At the DFT-LDA level, bcc Fe (Im-3m) shows a unit cell volume (2 atoms) of 20.95 Å³.
At the GGA-PBE level, ScAlN2 (R-3m, no. 166) shows a volume of the conventional unit cell (hexagonal axes) of 120.0 Å³, a number of formula units Z of 3 and a volume per atom of 10.00 Å³.
At the r²SCAN level, ZrBe5 (P6/mmm, no. 191) shows a cell volume V of 62.40 Å³ and a number of formula units Z of 1.
According to r²SCAN, ZnGaNO (Pca21, no. 29) has a cell volume of 186.8 Å³ and a number of formula units Z of 4.
At the r2SCAN+rVV10 level, Se4S4 (P2/c, no. 13) shows a conventional cell volume of 893.4 Å³, a number of formula units Z of 4 and a volume per atom of 27.92 Å³.
At the r2SCAN+rVV10 level, Cu2NiWS6 (P63/mmc) shows a unit cell volume of 329.4 Å³, a number of formula units Z of 2 and a volume per atom of 16.47 Å³.
According to r2SCAN+rVV10, Na2PrSmSe4 (P2/m) has a unit-cell volume (8 atoms) of 213.8 Å³.
According to GGA-PBEsol, Co4NiAg (Amm2) has a volume of the conventional unit cell (12 atoms) of 137.3 Å³.
At the PET-OMAD-S+D3(BJ) (machine-learned potential) level, Ba2ZrTiO6 (Fm-3m, no. 225) shows a volume of the unit cell of 530.5 Å³ and a number of formula units Z of 4.
At the r²SCAN level, In3B2As5 (Imm2, no. 44) shows a unit cell volume (20 atoms) of 433.3 Å³.
At the r²SCAN level, Y6Co2Zn (Immm, no. 71) shows a volume of the conventional unit cell (36 atoms) of 895.0 Å³ and a volume per atom of 24.86 Å³.
According to r²SCAN, L12 TiCo3 (remark: doubtful) has a cell volume V of 46.12 Å³ and a number of atoms in the cell of 4.
At the PET-OMAD-S (machine-learned potential) level, CaMg3C4N8 (R-3m, no. 166) shows a unit cell volume (hexagonal axes) of 558.3 Å³ and a number of atoms in the cell of 48.
According to PET-MAD-S 1.6 (machine-learned potential), ZrVWSi6 (Fmm2) has a unit-cell volume (Z = 4) of 505.6 Å³ and a volume per atom of 14.04 Å³.
According to GGA-PBE, Y6ScInN8 (C2/m, no. 12) has a unit cell volume of 452.1 Å³, a number of formula units Z of 2 and a volume per atom of 14.13 Å³.
According to GGA-PBEsol, SrSn2Sb2 (R-3m, no. 166) has a volume of the conventional unit cell (hexagonal axes, Z = 3) of 543.8 Å³.